First-principles data

Task: estimate the DFT-r2SCAN result for La2ScZrP4 (P2/m).
Answer: elastic constant C<sub>11</sub> 167 GPa, elastic constant C<sub>12</sub> 49.6 GPa, elastic constant C<sub>13</sub> 67.0 GPa, elastic constant C<sub>22</sub> 167 GPa, elastic constant C<sub>23</sub> 66.7 GPa and elastic constant C<sub>33</sub> 167 GPa

Task: estimate the DFT-r2SCAN result for CaZn<sub>3</sub>Al (I4mm).
Answer: elastic constant C<sub>11</sub> 102 GPa, elastic constant C<sub>12</sub> 27.1 GPa, elastic constant C<sub>13</sub> 52.0 GPa, elastic constant C<sub>33</sub> 93.3 GPa, elastic constant C<sub>44</sub> 26.6 GPa and elastic constant C<sub>66</sub> 27.5 GPa

Q: What does r2SCAN+rVV10 give for CrPSe4 (P-1)?
A: The elastic constant C<sub>45</sub> is 1.1 GPa, the elastic constant C<sub>46</sub> is 0.0 GPa and the elastic constant C<sub>56</sub> is -5.0 GPa.

Task: estimate the DFT-r2SCAN result for FeB-type HfSi (Pnma).
Answer: elastic constant C<sub>11</sub> 258 GPa, elastic constant C<sub>12</sub> 121 GPa, elastic constant C<sub>13</sub> 85.3 GPa, elastic constant C<sub>22</sub> 268 GPa, elastic constant C<sub>23</sub> 82.1 GPa and elastic constant C<sub>33</sub> 336 GPa

Q: What does DFT-r2SCAN give for Ta<sub>2</sub>Ga<sub>3</sub> (C2/m)?
A: The elastic constant C<sub>44</sub> is 110 GPa, the elastic constant C<sub>55</sub> is 73.6 GPa, the elastic constant C<sub>66</sub> is 93.4 GPa, the elastic constant C<sub>15</sub> is 14.6 GPa, the elastic constant C<sub>25</sub> is -14.6 GPa and the elastic constant C<sub>35</sub> is -3.4 GPa.

Q: What does r2SCAN+rVV10 and r2SCAN give for MgHgSeS (R3m)?
A: The elastic constant C<sub>11</sub> is 81.5 GPa, the elastic constant C<sub>12</sub> is 45.0 GPa, the elastic constant C<sub>13</sub> is 39.5 GPa, the elastic constant C<sub>33</sub> is 85.4 GPa, the elastic constant C<sub>44</sub> is 13.1 GPa and the elastic constant C<sub>14</sub> is -7.1 GPa.

Task: estimate the r2SCAN+rVV10 result for La<sub>5</sub>AuS<sub>4</sub> (C2/m).
Answer: elastic constant C<sub>44</sub> 29.7 GPa, elastic constant C<sub>55</sub> 39.8 GPa, elastic constant C<sub>66</sub> 51.3 GPa, elastic constant C<sub>15</sub> -8.3 GPa, elastic constant C<sub>25</sub> -14.8 GPa and elastic constant C<sub>35</sub> 20.3 GPa

Q: What does DFT-r2SCAN give for Ni<sub>5</sub>Cu<sub>3</sub>Zn<sub>3</sub> (P1)?
A: The elastic constant C<sub>11</sub> is 288 GPa, the elastic constant C<sub>12</sub> is 118 GPa, the elastic constant C<sub>13</sub> is 121 GPa, the elastic constant C<sub>22</sub> is 258 GPa, the elastic constant C<sub>23</sub> is 142 GPa and the elastic constant C<sub>33</sub> is 258 GPa.

Q: What does DFT-r2SCAN give for Y5Ag (C2/m)?
A: The elastic constant C<sub>11</sub> is 84.6 GPa, the elastic constant C<sub>12</sub> is 25.4 GPa, the elastic constant C<sub>13</sub> is 22.7 GPa, the elastic constant C<sub>22</sub> is 88.5 GPa, the elastic constant C<sub>23</sub> is 28.9 GPa and the elastic constant C<sub>33</sub> is 65.7 GPa.

Task: estimate the DFT-r2SCAN result for ordered Mg<sub>0.5</sub>Cd<sub>0.5</sub>O (R3m).
Answer: elastic constant C<sub>11</sub> 155 GPa, elastic constant C<sub>12</sub> 79.2 GPa, elastic constant C<sub>13</sub> 80.9 GPa, elastic constant C<sub>33</sub> 220 GPa, elastic constant C<sub>44</sub> 22.8 GPa and elastic constant C<sub>14</sub> -15.2 GPa

Task: estimate the DFT-r2SCAN result for InBO<sub>2</sub> (P4<sub>1</sub>).
Answer: elastic constant C<sub>16</sub> -2.7 GPa

Task: estimate the DFT-r2SCAN result for CaLa<sub>2</sub>B<sub>10</sub>O<sub>19</sub> (C2).
Answer: elastic constant C<sub>11</sub> 217 GPa, elastic constant C<sub>12</sub> 67.1 GPa, elastic constant C<sub>13</sub> 70.5 GPa, elastic constant C<sub>22</sub> 253 GPa, elastic constant C<sub>23</sub> 53.5 GPa and elastic constant C<sub>33</sub> 230 GPa